DFT results

crystal	space group	case	theory	remark	result
baddeleyite-type hafnium dioxide	-	Nb atom occupying a Hf lattice site next to a N atom occupying an O lattice site (Nb_{Hf}–N_{O})	PBE0	the host may rearrange around N_O–Nb_Hf(+4)	transition level above valence band (+5/+4) 1.27 eV; transition level above valence band (+4/+3) 1.61 eV
IGZO (ZnInGaO₄)	R3m	H at an interstitial site (Hᵢ)	hybrid DFT (HSE06)	-	transition level above valence band (+1/0) 3.00 eV; transition level below conduction band (+1/0) 0.03 eV